DFT results

Formula & Symmetry & Method & Remark & Result \\
\hline
Cs1 Sc3 Te4 & P-3m1 & DFT-r2SCAN & - & total magnetic moment 0.00 μB per formula unit \\
Ca1 O5 V2 & Pmmn & r²SCAN+U & - & magnetic moment 0.00 μB/formula unit \\
SrSnAs2 & I4/mcm & r²SCAN+rVV10 & - & total magnetic moment 0.00 μB per formula unit \\
Fe1 P1 & I4₁md & HSEsol & another spin order may be lower & net magnetic moment 1.67 μB/formula unit \\
Ce1 Ge3 Ir1 & I4mm & DFT-PBEsol & other calculations of this phase find no net moment & net moment m per formula unit 0.55 Bohr magnetons \\
Cr1 Mo1 O4 & C2/m & DFT-PBE & - & net magnetic moment 0.00 μB per formula unit \\
SrCuPuO5 & C2/c & DFT-r2SCAN & - & total magnetic moment 1.00 μB per formula unit \\
Fe1 O3 Zn1 & P-1 & r²SCAN+U & - & total magnetic moment 0.00 μB/formula unit \\
Sc2VGaN & P4/mmm & DFT-r2SCAN & - & total magnetic moment per formula unit 0.00 μB \\
Fe1 Ge1 Mn1 & Pmmn & DFT (LDA) & other calculations of this phase find no net moment & total spin moment 4.77 μB/formula unit \\
Al1 Co1 Cu2 & R3m & DFT (LDA) & another spin order may be lower & total magnetic moment 0.93 μB per formula unit \\
Al1 B1 Mn1 O5 & P4/nmm & r²SCAN+U & - & total spin moment 0.00 μB/formula unit \\
Cu12 Fe17 O40 Ru1 & C2/m & DFT-r2SCAN & the magnetic order is undecided & net moment 20.00 μB/formula unit \\
Br6 K2 Lu1 Rb1 & P2₁ & r²SCAN+rVV10 & - & net moment per formula unit 0.00 μB \\
Ba1 Cu1 Te2 & P2₁/c & r²SCAN+rVV10 & - & net magnetic moment 0.00 μB/formula unit \\
Ge4 La2 Zr3 & P2₁/c & DFT-r2SCAN & - & total magnetic moment 0.94 μB/formula unit \\
Cu2 O5 S1 & C2/m & DFT-PBE & - & total magnetic moment 0.00 μB per formula unit \\
B10 Be1 Th2 & Pbam & DFT-r2SCAN & - & total magnetic moment 0.00 μB/formula unit \\
Ga2 N1 V3 & P4₁32 & DFT-r2SCAN & - & net magnetic moment 0.00 μB/formula unit \\
Ca1 Cu1 Mg6 O8 & P4/mmm & r²SCAN+U & - & net magnetic moment 0.00 μB/formula unit \\
Sb1 Se3 & P-1 & r²SCAN+rVV10 & - & net magnetic moment 0.00 μB/formula unit \\
As1 Te1 & Fm-3m & r²SCAN+rVV10 & - & magnetic moment 0.00 μB per formula unit \\
Co4 Ga3 Pb1 & P4/mmm & DFT-r2SCAN & another spin order may be lower & total magnetic moment 2.46 μB per formula unit \\
Mn2 Ni1 Te1 & Cmme & DFT-r2SCAN & - & magnetic moment 0.00 μB/formula unit \\